We ran PBEsol+D3(BJ) on AgBGeS₄ (I4̄) and found that its volume of the unit cell is 262.9 Å³, its number of formula units Z is 2 and its volume per atom is 18.78 Å³.
When pyrite-type magnesium ditelluride is calculated with r2SCAN, the volume of the unit cell is 355.6 Å³ and the number of formula units Z is 4.
We ran MACE-MPA-0 (machine-learned potential) on Al₃P₂As (P3m1) and found that its volume of the unit cell (6 atoms) is 129.0 Å³.
When Mg₂CdO₃ (P3m1) is calculated with PBEsol, the volume of the unit cell is 159.6 Å³ and the number of formula units Z is 2.
We ran HSE06 on InNb₃ (P4/mmm) and found that its volume of the unit cell is 74.82 Å³, its number of atoms in the cell is 4 and its volume per atom is 18.70 Å³.
We ran PBEsol on A15 molybdenum and found that its volume of the unit cell is 124.4 Å³ and its number of atoms in the cell is 8.
We ran r2SCAN on NbTa₂HfC₄ (P4/mmm) and found that its volume of the unit cell is 91.60 Å³, its number of atoms in the cell is 8 and its volume per atom is 11.45 Å³.
When VWGeSi₃ (Amm2) is calculated with PBEsol, the volume of the unit cell is 160.5 Å³, the number of formula units Z is 2 and the volume per atom is 13.37 Å³.
We ran r2SCAN on InHg₂Se₃I (P2₁) and found that its volume of the unit cell is 443.7 Å³ and its number of atoms in the cell is 14.
We ran SevenNet-0 (machine-learned potential) on NbLaCa₂O₆ (C2/m) and found that its volume of the unit cell is 293.3 Å³ and its number of formula units Z is 2.
We ran r²SCAN+rVV10 on Ruddlesden–Popper Co₂Sr₃O₅Cl₂ and found that its volume of the unit cell (Z = 2) is 359.5 Å³.
We ran r²SCAN0 on corundum-type Nb₂Co₄O₉ and found that its volume of the unit cell (30 atoms) is 322.2 Å³.